Calculated properties

C20H14F4N4O2 (P-1); HSE06; computed direct band gap 4.72 eV; computed E_gap with SO coupling 4.57 eV
K3NaCu2H6 (P-3m1); HSE06; computed direct band gap 2.74 eV; computed E_gap with SO coupling 2.61 eV
C5H8Cu2N4 (Pna21); HSE06; computed direct band gap 3.89 eV; computed E_gap with SO coupling 3.71 eV
In2SnO2 (Pbcm); r2SCAN+rVV10; computed direct band gap 0.73 eV
Ba3ZnNb2O9 (P-3m1); HSE06; computed direct band gap 4.57 eV; computed E_gap with SO coupling 4.33 eV
CdPo (F-43m); HSE06; computed direct band gap 0.18 eV; computed E_gap with SO coupling 0.00 eV
Cu3VO6 (P-1); r2SCAN; computed direct band gap 0.45 eV
Sr2InRhO6 (P21/c); r2SCAN; computed direct band gap 0.21 eV
C15H15MnN5O4 (P-1); r2SCAN+rVV10; computed direct band gap 2.01 eV
La2NiGaO6 (C2/m); HSE06; computed direct band gap 2.11 eV
hexagonal BaI2; r2SCAN+rVV10; computed direct band gap 3.35 eV; computed E_gap with SO coupling 3.00 eV
BaCaGdSbO6 (C2/c); r2SCAN; computed direct band gap 4.63 eV; computed E_gap with SO coupling 4.42 eV
Gd4Si3S12 (P21/c); HSE06; computed direct band gap 3.32 eV
Mg3Zn3Mn2Mo7ON14 (P3m1); HSE06; computed direct band gap 1.50 eV
Rb2CuTaSe4 (Fddd); HSE06; computed direct band gap 3.08 eV; computed E_gap with SO coupling 2.86 eV; computed Eg^dir (with SOC) 3.03 eV
Cs2ReO2S2 (C2/c); HSE06; computed direct band gap 1.77 eV